formula & symmetry & functional & result \\
\hline
CaScPd2 & P4/mmm, tetragonal & r²SCAN & bulk resistivity times mean free path along the axis where the product is largest 11.7 ×10⁻¹⁶ Ω m² \\
BaSrFeO4 & Cmcm, orthorhombic & r2SCAN+U & bulk resistivity times mean free path along the axis where the product is largest 530 ×10⁻¹⁶ Ω m²; spin polarization P of the electric current 100 % \\
La4ZnTe3 & Cmmm, orthorhombic & r2SCAN+rVV10 & bulk resistivity times mean free path along the axis where the product is largest 52.8 ×10⁻¹⁶ Ω m² \\
Sc2ZrCo2 & C2/c, monoclinic & r²SCAN & bulk resistivity times mean free path along the axis where the product is largest 25.0 ×10⁻¹⁶ Ω m² \\
SrPdCuSn2 & I-4m2, tetragonal & r²SCAN & bulk resistivity times mean free path along the axis where the product is largest 13.6 ×10⁻¹⁶ Ω m² \\
ZrCu9In2 & R-3m & r²SCAN & bulk resistivity times mean free path along the axis where the product is largest 16.2 ×10⁻¹⁶ Ω m² \\
Sr2IrGe2 & C2/m & r²SCAN & bulk resistivity times mean free path along the axis where the product is largest 61.6 ×10⁻¹⁶ Ω m² \\
TiTaW4 & Cmmm, orthorhombic & r²SCAN & bulk resistivity times mean free path along the axis where the product is largest 15.1 ×10⁻¹⁶ Ω m² \\
Nb2BN & Cmcm, orthorhombic & r²SCAN & bulk resistivity times mean free path along the axis where the product is largest 28.3 ×10⁻¹⁶ Ω m² \\
La2SbS & R-3m, rhombohedral & r2SCAN+rVV10 & bulk resistivity times mean free path along the axis where the product is largest 24.8 ×10⁻¹⁶ Ω m² \\
Sr2Pd4InAs3 & P-4m2 & r²SCAN & bulk resistivity times mean free path along the axis where the product is largest 23.3 ×10⁻¹⁶ Ω m² \\
YAuIn3 & I4mm, tetragonal & r²SCAN & bulk resistivity times mean free path along the axis where the product is largest 65.8 ×10⁻¹⁶ Ω m² \\
ZrCo3Ga2 & P-3m1, trigonal & r²SCAN & bulk resistivity times mean free path along the axis where the product is largest 36.2 ×10⁻¹⁶ Ω m² \\
Ba4Ni3C5 & C2/m, monoclinic & r²SCAN & bulk resistivity times mean free path along the axis where the product is largest 186 ×10⁻¹⁶ Ω m² \\
Ce3TaO6Br3 & P63/m & r2SCAN+U & bulk resistivity times mean free path along the axis where the product is largest 173 ×10⁻¹⁶ Ω m²; spin polarization P of the electric current 100 % \\
Ni2B & C2/m & r²SCAN & bulk resistivity times mean free path along the axis where the product is largest 13.6 ×10⁻¹⁶ Ω m² \\
Ba2Au6GaSi2 & R-3m, rhombohedral & r²SCAN & bulk resistivity times mean free path along the axis where the product is largest 33.5 ×10⁻¹⁶ Ω m² \\
La2MnPt3Sb4 & P-4m2, tetragonal & r²SCAN & bulk resistivity times mean free path along the axis where the product is largest 111 ×10⁻¹⁶ Ω m² \\
Y4PTeS2 & P2/m, monoclinic & r²SCAN & bulk resistivity times mean free path along the axis where the product is largest 37.4 ×10⁻¹⁶ Ω m² \\
Au5Ge2Sb2 & C2/m, monoclinic & r²SCAN & bulk resistivity times mean free path along the axis where the product is largest 26.8 ×10⁻¹⁶ Ω m² \\
ordered Ta0.5Nb2.5W & I4/mmm, tetragonal & r²SCAN & bulk resistivity times mean free path along the axis where the product is largest 7.00 ×10⁻¹⁶ Ω m² \\
BaSrGaAl & Amm2, orthorhombic & r²SCAN & bulk resistivity times mean free path along the axis where the product is largest 54.4 ×10⁻¹⁶ Ω m² \\
TiNbB4 & Immm, orthorhombic & r²SCAN & bulk resistivity times mean free path along the axis where the product is largest 9.54 ×10⁻¹⁶ Ω m² \\
Y2IrCu2 & C2/m, monoclinic & r²SCAN & bulk resistivity times mean free path along the axis where the product is largest 29.2 ×10⁻¹⁶ Ω m² \\
Ba4AgTlI2 & P2/m, monoclinic & r2SCAN+rVV10 & bulk resistivity times mean free path along the axis where the product is largest 117 ×10⁻¹⁶ Ω m²; spin polarization P of the electric current 11 % \\
PrNi12B6 & Cmc21 & r²SCAN & bulk resistivity times mean free path along the axis where the product is largest 43.4 ×10⁻¹⁶ Ω m² \\
MgHfCu2 & P4/mmm & r²SCAN & bulk resistivity times mean free path along the axis where the product is largest 11.6 ×10⁻¹⁶ Ω m²; spin polarization P of the electric current -7 % \\
La6BiAs2Se3 & C2/m, monoclinic & r2SCAN+rVV10 & bulk resistivity times mean free path along the axis where the product is largest 32.7 ×10⁻¹⁶ Ω m² \\
Ba2Rh2Zn3 & C2/m, monoclinic & r²SCAN & bulk resistivity times mean free path along the axis where the product is largest 31.8 ×10⁻¹⁶ Ω m² \\
Sc3Co2Ge4 & C2/m, monoclinic & r²SCAN & bulk resistivity times mean free path along the axis where the product is largest 39.8 ×10⁻¹⁶ Ω m² \\
HfAu3 & Pmmn, orthorhombic & r²SCAN & bulk resistivity times mean free path along the axis where the product is largest 22.1 ×10⁻¹⁶ Ω m² \\
Sc4Pd2AgGa & R-3m, rhombohedral & r²SCAN & bulk resistivity times mean free path along the axis where the product is largest 13.3 ×10⁻¹⁶ Ω m² \\